Calculated properties

BCNiY [P4/nmm, No. 129] by r2SCAN meta-GGA -> CIE 1976 lightness 75, a* -1, colour coordinate b* 2, C*<sub>ab</sub> 2
CuHgO<sub>2</sub> [I4<sub>1</sub>/a, No. 88] by r2SCAN+U -> bulk modulus B 88 GPa
CuNNi<sub>3</sub> [Pm-3m, No. 221] by r2SCAN meta-GGA -> single-crystal elastic constant C11 382 GPa, single-crystal elastic constant C12 138 GPa, single-crystal elastic constant C44 60.9 GPa
Cu<sub>5</sub>Ge<sub>2</sub>Pd [Pbam, No. 55] by r2SCAN meta-GGA -> reflectance (λ = 450 nm) 45 %, reflectance (λ = 550 nm) 66 %, reflectance (λ = 633 nm) 77 %, reflectance (λ = 650 nm) 79 %
chalcopyrite As<sub>2</sub>CdSi by rVV10 -> enthalpy of formation -0.09 eV per atom [experiment: formation enthalpy -74.5 kJ/mol, or -0.193 eV/atom]
Ag<sub>2</sub>BaBr<sub>8</sub>Np [P-1, No. 2] by r2SCAN+rVV10 -> cell volume per atom 32.5 Å^3/atom
Ga<sub>9</sub>Ru<sub>5</sub>Y<sub>2</sub> [I4/mmm, No. 139] by r2SCAN meta-GGA -> bulk modulus B 152 GPa
GdLiSe<sub>2</sub> [R-3m, No. 166], 155Gd Mössbauer spectrum by r2SCAN meta-GGA -> gadolinium isomer shift δ<sub>IS</sub> (rel. to source in SmPd<sub>3</sub> matrix) 0.51 mm/s, e²qQ for Gd 0.66 mm/s, EFG tensor eigenvalue V<sub>zz</sub> for Gd 1.50 ×10²¹ V/m², EFG asymmetry (Gd) 0.02
LuO<sub>6</sub>ReSr<sub>2</sub> [P-1, No. 2] by r2SCAN meta-GGA -> d<sub>NN</sub>(Re–O) 1.94 Å, d<sub>NN</sub>(Lu–O) 2.17 Å, d<sub>NN</sub>(Sr–O) 2.55 Å
Ti3V2O9 [C2/c] by r2SCAN+U -> single-crystal elastic constant C46 10.4 GPa
Na<sub>2</sub>Rh [Fm-3m, No. 225] by RPA@PBEsol (remark: doubtful: it includes the strain energy of another functional's geometry) -> enthalpy of formation 0.76 eV per atom
ordered Sn<sub>0.125</sub>Ge<sub>0.75</sub>Si<sub>0.125</sub> [Cm, No. 8], neutral Ge vacancy (VGe) (site 5 of 12), supercell of 32 atoms by GFN1-xTB (tight binding) -> density of states within about 0.4 eV of the Fermi energy 0.280 states/eV per atom